According to r2SCAN, orthorhombic Ti2Zn3Ga [Pmm2] has an electrons per atom (filled shells, Ti 3d) of 3.2, a band centre from the Fermi level (filled shells, Ti 3d) of -1.41 eV, an electrons per atom (filled shells, Zn 3d) of 9.9, a band centre from the Fermi level (filled shells, Zn 3d) of -7.48 eV, an electrons per atom (filled shells, Ga 4s) of 1.3 and a band centre from the Fermi level (filled shells, Ga 4s) of -7.13 eV. According to r²SCAN+rVV10, cubic Y4Bi3 [I-43d] has an electrons per atom (filled shells, Y 4d) of 2.1, a band centre from the Fermi level (filled shells, Y 4d) of -2.31 eV, an electrons per atom (filled shells, Bi 6s) of 1.6, a band centre from the Fermi level (filled shells, Bi 6s) of -11.50 eV, an electrons per atom (filled shells, Bi 6p) of 3.8 and a band centre from the Fermi level (filled shells, Bi 6p) of -3.07 eV. At the r2SCAN level, Ba4Pt [Pm-3m] shows an electrons per atom (filled shells, Ba 5p) of 6.0, a band centre from the Fermi level (filled shells, Ba 5p) of -14.38 eV, an electrons per atom (filled shells, Pt 5d) of 9.5 and a band centre from the Fermi level (filled shells, Pt 5d) of -2.79 eV. According to r²SCAN+rVV10, monoclinic C5H4AgN2O6Re [P21/c] has an electrons per atom (filled shells, O 2p) of 4.7, a band centre from the valence band top (filled shells, O 2p) of -4.13 eV, an electrons per atom (filled shells, N 2p) of 3.3, a band centre from the valence band top (filled shells, N 2p) of -5.35 eV, an electrons per atom (filled shells, H 1s) of 0.5 and a band centre from the valence band top (filled shells, H 1s) of -7.03 eV. According to r2SCAN, Th2Rh5Ge2 [P4/mmm] has an electrons per atom (filled shells, Th 6d) of 2.6, a band centre from the Fermi level (filled shells, Th 6d) of -3.09 eV, an electrons per atom (filled shells, Th 5f) of 0.7, a band centre from the Fermi level (filled shells, Th 5f) of -2.09 eV, an electrons per atom (filled shells, Rh 4d) of 8.3 and a band centre from the Fermi level (filled shells, Rh 4d) of -2.61 eV. At the r²SCAN+rVV10 level, tetragonal Ca4LaSe5 [I4/mmm] shows an electrons per atom (filled shells, La 5d) of 2.2, an electrons per atom (filled shells, La 4f) of 0.2, a band centre from the Fermi level (filled shells, La 4f) of -3.17 eV, an electrons per atom (filled shells, Se 4p) of 5.2 and a band centre from the Fermi level (filled shells, Se 4p) of -4.15 eV. At the r²SCAN+U level, monoclinic Na3Ag3CuCl8 [C2/m] shows an electrons per atom (filled shells, Ag 4d) of 9.9, a band centre from the valence band top (filled shells, Ag 4d) of -1.74 eV, an electrons per atom (filled shells, Cu 3d) of 9.3, a band centre from the valence band top (filled shells, Cu 3d) of -4.25 eV, an electrons per atom (filled shells, Cl 3p) of 5.6 and a band centre from the valence band top (filled shells, Cl 3p) of -2.80 eV. According to r²SCAN+rVV10, monoclinic Sc2At2Cl [C2/m] has an electrons per atom (filled shells, Sc 3d) of 1.8, a band centre from the valence band top (filled shells, Sc 3d) of -1.72 eV, an electrons per atom (filled shells, At 6p) of 5.3, a band centre from the valence band top (filled shells, At 6p) of -3.35 eV, an electrons per atom (filled shells, Cl 3p) of 5.4 and a band centre from the valence band top (filled shells, Cl 3p) of -5.93 eV. According to r2SCAN, cubic PdPtAgSn [F-43m] has an electrons per atom (filled shells, Pd 4d) of 9.4, a band centre from the Fermi level (filled shells, Pd 4d) of -3.00 eV, an electrons per atom (filled shells, Pt 5d) of 9.2, a band centre from the Fermi level (filled shells, Pt 5d) of -3.27 eV, an electrons per atom (filled shells, Ag 4d) of 9.8 and a band centre from the Fermi level (filled shells, Ag 4d) of -4.89 eV. According to r²SCAN+U, rhombohedral Sc3CrO6 [R-3] has an electrons per atom (filled shells, Sc 3d) of 1.2, a band centre from the valence band top (filled shells, Sc 3d) of -3.59 eV, an electrons per atom (filled shells, Cr 3d) of 4.1, a band centre from the valence band top (filled shells, Cr 3d) of -2.16 eV, an electrons per atom (filled shells, O 2p) of 5.0 and a band centre from the valence band top (filled shells, O 2p) of -3.19 eV. According to r2SCAN, tetragonal SrIrAuGa2 [P4/nmm] has an electrons per atom (filled shells, Ga 4p) of 2.3 and a band centre from the Fermi level (filled shells, Ga 4p) of -3.22 eV. According to r2SCAN, tetragonal Hf3Pt12Al [P4/mmm] has an electrons per atom (filled shells, Hf 5d) of 2.9, a band centre from the Fermi level (filled shells, Hf 5d) of -4.06 eV, an electrons per atom (filled shells, Pt 5d) of 9.0, a band centre from the Fermi level (filled shells, Pt 5d) of -3.76 eV, an electrons per atom (filled shells, Al 3p) of 2.1 and a band centre from the Fermi level (filled shells, Al 3p) of -5.04 eV. According to r²SCAN+rVV10, monoclinic C10H19Br2N3 [P21] has an electrons per atom (filled shells, C 2p) of 2.9, a band centre from the valence band top (filled shells, C 2p) of -4.94 eV, an electrons per atom (filled shells, H 1s) of 0.6, a band centre from the valence band top (filled shells, H 1s) of -5.59 eV, an electrons per atom (filled shells, N 2p) of 3.7 and a band centre from the valence band top (filled shells, N 2p) of -6.61 eV. At the r2SCAN level, orthorhombic La2Zn [Pnma] shows an electrons per atom (filled shells, La 5d) of 2.5, a band centre from the Fermi level (filled shells, La 5d) of -1.25 eV, an electrons per atom (filled shells, La 4f) of 0.1, a band centre from the Fermi level (filled shells, La 4f) of -0.79 eV, an electrons per atom (filled shells, Zn 3d) of 9.9 and a band centre from the Fermi level (filled shells, Zn 3d) of -7.09 eV. At the r2SCAN level, tetragonal TiNi7Sb2As2 [I4/mmm] shows an electrons per atom (filled shells, Ti 3d) of 2.9, a band centre from the Fermi level (filled shells, Ti 3d) of -2.97 eV, an electrons per atom (filled shells, Ni 3d) of 8.8, a band centre from the Fermi level (filled shells, Ni 3d) of -2.43 eV, an electrons per atom (filled shells, Sb 5s) of 1.8 and a band centre from the Fermi level (filled shells, Sb 5s) of -9.62 eV. According to r²SCAN+rVV10, rhombohedral Zr4TiTe8 [R-3m] has an electrons per atom (filled shells, Zr 4d) of 3.0, a band centre from the Fermi level (filled shells, Zr 4d) of -3.03 eV, an electrons per atom (filled shells, Ti 3d) of 2.9, a band centre from the Fermi level (filled shells, Ti 3d) of -1.89 eV, an electrons per atom (filled shells, Te 5s) of 1.8 and a band centre from the Fermi level (filled shells, Te 5s) of -11.71 eV. At the r2SCAN level, trigonal Li13Sn5 [P-3m1] shows an electrons per atom (filled shells, Sn 5s) of 1.5, a band centre from the Fermi level (filled shells, Sn 5s) of -7.21 eV, an electrons per atom (filled shells, Sn 5p) of 3.8 and a band centre from the Fermi level (filled shells, Sn 5p) of -1.89 eV. At the r2SCAN level, Ni7Pd5 [C2/m] shows an electrons per atom (filled shells, Ni 3d) of 8.7, a band centre from the Fermi level (filled shells, Ni 3d) of -2.14 eV, an electrons per atom (filled shells, Pd 4d) of 9.3 and a band centre from the Fermi level (filled shells, Pd 4d) of -3.31 eV. According to r2SCAN, Ti2Ta2VB6 [Cmmm] has an electrons per atom (filled shells, B 2p) of 2.6 and a band centre from the Fermi level (filled shells, B 2p) of -4.62 eV. According to r2SCAN, Sc4Mg3Rh [P4/mmm] has an electrons per atom (filled shells, Sc 3d) of 2.0, a band centre from the Fermi level (filled shells, Sc 3d) of -1.30 eV, an electrons per atom (filled shells, Rh 4d) of 8.4 and a band centre from the Fermi level (filled shells, Rh 4d) of -2.88 eV. At the r2SCAN level, cubic Na3SeF [Pm-3m] shows an electrons per atom (filled shells, Se 4p) of 5.3, a band centre from the valence band top (filled shells, Se 4p) of -0.81 eV, an electrons per atom (filled shells, F 2p) of 5.8 and a band centre from the valence band top (filled shells, F 2p) of -4.97 eV. At the r²SCAN+rVV10 level, monoclinic Cs6H2Br3Cl [C2/m] shows an electrons per atom (filled shells, Cl 3p) of 5.8 and a band centre from the valence band top (filled shells, Cl 3p) of -2.54 eV. According to r²SCAN+rVV10, orthorhombic La2NiBi [Pnma] has an electrons per atom (filled shells, Bi 6s) of 1.6, a band centre from the Fermi level (filled shells, Bi 6s) of -10.91 eV, an electrons per atom (filled shells, Bi 6p) of 3.7 and a band centre from the Fermi level (filled shells, Bi 6p) of -2.49 eV. According to r2SCAN, triclinic EuOsO4 [P-1] has an electrons per atom (filled shells, O 2p) of 4.8 and a band centre from the Fermi level (filled shells, O 2p) of -4.05 eV. At the r²SCAN+U level, Ba(VO)2(AsO4)2 [Cc] shows an electrons per atom (filled shells, As 4p) of 1.2, a band centre from the valence band top (filled shells, As 4p) of -6.16 eV, an electrons per atom (filled shells, O 2p) of 4.9 and a band centre from the valence band top (filled shells, O 2p) of -3.71 eV. According to r2SCAN, orthorhombic CsK5Ru2O9 [Pnma] has an electrons per atom (filled shells, Cs 5p) of 5.9, a band centre from the valence band top (filled shells, Cs 5p) of -8.92 eV, an electrons per atom (filled shells, K 3p) of 5.9, a band centre from the valence band top (filled shells, K 3p) of -13.25 eV, an electrons per atom (filled shells, Ru 4d) of 5.4 and a band centre from the valence band top (filled shells, Ru 4d) of -5.66 eV. At the r2SCAN level, Co3GaN [Pm-3m] shows an electrons per atom (filled shells, N 2p) of 4.3 and a band centre from the Fermi level (filled shells, N 2p) of -7.46 eV. At the r2SCAN level, monoclinic Sc6RhAl3 [P21/m] shows an electrons per atom (filled shells, Sc 3d) of 1.9, a band centre from the Fermi level (filled shells, Sc 3d) of -1.61 eV, an electrons per atom (filled shells, Rh 4d) of 8.4, a band centre from the Fermi level (filled shells, Rh 4d) of -2.94 eV, an electrons per atom (filled shells, Al 3p) of 2.6 and a band centre from the Fermi level (filled shells, Al 3p) of -2.32 eV. At the r2SCAN level, Ba3Au2In [P4/mmm] shows an electrons per atom (filled shells, Ba 5p) of 6.0, a band centre from the Fermi level (filled shells, Ba 5p) of -14.20 eV, an electrons per atom (filled shells, Au 5d) of 9.9, a band centre from the Fermi level (filled shells, Au 5d) of -4.48 eV, an electrons per atom (filled shells, In 5s) of 1.7 and a band centre from the Fermi level (filled shells, In 5s) of -4.91 eV. According to r2SCAN, tetragonal Sr2Pd4In3Bi [P-4m2] has an electrons per atom (filled shells, Pd 4d) of 9.4, a band centre from the Fermi level (filled shells, Pd 4d) of -3.00 eV, an electrons per atom (filled shells, In 5s) of 1.4, a band centre from the Fermi level (filled shells, In 5s) of -5.62 eV, an electrons per atom (filled shells, In 5p) of 2.2 and a band centre from the Fermi level (filled shells, In 5p) of -2.43 eV. According to r²SCAN+rVV10, orthorhombic CsYCdTe3 [Cmcm] has an electrons per atom (filled shells, Cs 5p) of 6.0, a band centre from the valence band top (filled shells, Cs 5p) of -8.51 eV, an electrons per atom (filled shells, Y 4d) of 1.9, an electrons per atom (filled shells, Cd 4d) of 10, a band centre from the valence band top (filled shells, Cd 4d) of -8.52 eV and an electrons per atom (filled shells, Te 5s) of 1.8. At the r2SCAN level, La3Pd5Ge [Imma] shows an electrons per atom (filled shells, Ge 4s) of 1.4, a band centre from the Fermi level (filled shells, Ge 4s) of -9.13 eV, an electrons per atom (filled shells, Ge 4p) of 2.9 and a band centre from the Fermi level (filled shells, Ge 4p) of -3.20 eV.